[r²SCAN] rhombohedral K2Ti(OH)6 [R-3]: formation energy = -1.71 eV/atom
[r2SCAN+rVV10] tetragonal Eu4As2O [I4/mmm]: rms displacement at 298 K (Eu, c) = 0.114 Å, rms displacement at 298 K (Eu, perpendicular to c) = 0.114 Å, rms displacement at 298 K (As, c) = 0.085 Å, rms displacement at 298 K (As, perpendicular to c) = 0.105 Å, rms displacement at 298 K (O, c) = 0.197 Å, rms displacement at 298 K (O, perpendicular to c) = 0.078 Å